DFT results

Within DFT-r2SCAN, the (21-34) surface of In3VO6 (space group R-3) (ending in InO over InO and O) is found to have a scalar surface stress ½ Tr f (positive if tensile) of 1.1 N/m.

Sr13Ca2 (space group P-1) was studied in DFT-r2SCAN, where its elastic constant C11 equals 22.1 GPa, its elastic constant C12 equals 4.5 GPa, its elastic constant C13 equals 9.8 GPa, its elastic constant C22 equals 27.4 GPa, its elastic constant C23 equals 5.5 GPa and its elastic constant C33 equals 21.6 GPa.

MgN₂I₂ (space group No. 12) was studied in r²SCAN+SOC, where its spin splitting ΔEVB equals 0.00 meV, its spin-splitting parameter α of the valence band equals 0.00 eV Å, its conduction-electron spin splitting equals 0.00 meV and its conduction-band spin-splitting coefficient α equals 0.00 eV Å.

Within DFT-r2SCAN, intermetallic CaCuSn (space group No. 62) is found to have an electric field gradient (EFG) Vzz at calcium nuclei of 0.56 ×10²¹ V/m², a Ca-site field-gradient asymmetry parameter of 0.27, a magnitude of CQ(Ca) of 0.549 MHz, a highest-frequency Ca NQR line of 0.117 MHz, an electric field gradient (EFG) Vzz at copper nuclei of 2.19 ×10²¹ V/m² and a Cu-site field-gradient asymmetry parameter of 0.16.

Al₄TiGeO₁₀ (space group No. 38) was studied in DFT-r2SCAN, where its lowest optical phonon frequency at Γ (imaginary shown as negative) equals 164.6 cm^-1.

Within r²SCAN shifted to the HSE06 gap, CuMgAuO4 (space group Imma) is found to have a n∞ of 2.21, a high-frequency dielectric constant of 4.89, an optical constant n at 589 nm of 2.31, a Δn (long-wavelength limit) of 0.589, an optical birefringence at 589 nm of 0.751 and a lowest photon energy with direct absorption coefficient α_dir ≥ 1 μm⁻¹ of 1.93 eV.

Within DFT-HSE06, Sr2CoMoO6 (space group P-1) is found to have a calculated smallest valence-to-conduction band separation at the same k-point of 2.59 eV.

the rubidium barium vanadium selenide RbBaVSe₄ (space group No. 11) was studied in r²SCAN+rVV10, where its energy above the convex hull equals 0.0 meV per atom, its cohesive energy of the solid equals 4.16 eV/atom and its density ρ equals 4.49 g/cm^3.